| Crystal | Symmetry | System | Theory | Remark | Result |
|---|---|---|---|---|---|
| CuTi2Se4 | C2/m | - | r2SCAN | - | magnitude of the Ti quadrupole coupling constant 10.6 MHz; highest Ti NQR frequency 2.26 MHz |
| cotunnite-type SnCl2 | Pnma | - | r2SCAN+rVV10 | - | constant-volume specific heat capacity at 298 K 0.381 J g⁻¹ K⁻¹ |
| MgHfN2 | P3m1 | -0.5% biaxial strain in the (11-20) plane | HSE06 | - | calculated band-gap energy 3.48 eV |
| CsNdNb2O7 | P4/mmm | - | r2SCAN | - | mean Bader atomic volume of cesium 34.2 Å³; mean Bader atomic volume of neodymium 15.9 Å³; mean Bader atomic volume of niobium 9.2 Å³; mean Bader atomic volume of oxygen 14.6 Å³ |
| orthorhombic TiPd martensite | - | - | LAK | - | Ti spin moment 0.79 μB |
| Rb2NaVOF5 | I4mm | - | r2SCAN+U | - | convex hull distance ΔE_hull 0.0 meV/atom; density ρ 3.96 g/cm³ |
| KC2S2 | I4/mmm | - | r2SCAN+D3(BJ) | - | formation energy -0.32 eV per atom |
| scheelite-structured CaMoO4(001) covered by Pd(001) | - | - | r2SCAN+rVV10 | this method failed a lab check: a work of adhesion's change between two substrates | ideal work of separation (W_sep) 0.850 J/m²; effective work of adhesion min(W_sep, 2γ_metal) 0.848 J/m²; contact angle 127 ° |
| SrCaY2In4 | R-3m | - | r2SCAN | - | interband ε2 averaged over 800–2500 nm 18 |
| Pd5Se8 | F-43m | - | r2SCAN | - | B0 63 GPa |
| Nb6Mo5Ga | Immm | - | r2SCAN | - | C11 314 GPa; C12 150 GPa; C13 172 GPa; C22 343 GPa; C23 146 GPa; C33 311 GPa |
| Ag6Se2S | C2/c | - | r2SCAN shifted to the HSE06 gap | - | refractive index in the long-wavelength limit 2.84; electronic dielectric constant 8.05; refractive index at 589 nm 3.34; static electronic birefringence 0.117; Δn(589 nm) 0.324; energy at which direct absorption first reaches 1 per micrometre 1.48 eV |
| Rb5InPb8 | R-3m | electrons | r2SCAN+SOC | The undoped crystal's own electrons and holes change the coefficient by 10 μV/K or more up to 10¹⁹ per cm³ at 600 K and up to 10²⁰ at 900 K, and the second set's often at heavier doping and lower temperature too. Those values hang on the gap, and on giving electrons and holes the same relaxation time. r2SCAN usually makes a gap too narrow. HSE06 gives these bands a gap of 0.50 eV | maximum power factor divided by relaxation time at 300 K 20 ×10¹⁰ W/(m K² s); maximum power factor divided by relaxation time at 600 K 33 ×10¹⁰ W/(m K² s); maximum power factor divided by relaxation time at 900 K 37 ×10¹⁰ W/(m K² s) |
| Rh2Pd3Pt3 | C222 | - | HISS | - | calculated band-gap energy 0.00 eV |
| (001) monoclinic CuNb2O6 surface | - | O-terminated, with 2 O beneath, from the bulk band edges | r2SCAN | - | conduction band minimum below the vacuum level 6.27 eV |
| Si2SeS3 | Cm | holes | r2SCAN+SOC | - | maximum power factor divided by relaxation time at 300 K 12 ×10¹⁰ W/(m K² s); maximum power factor divided by relaxation time at 600 K 23 ×10¹⁰ W/(m K² s); maximum power factor divided by relaxation time at 900 K 30 ×10¹⁰ W/(m K² s) |